Calculated properties

[r2SCAN meta-GGA] RbEuP4O12 (space group P21/c): calculated band gap = 0.8 eV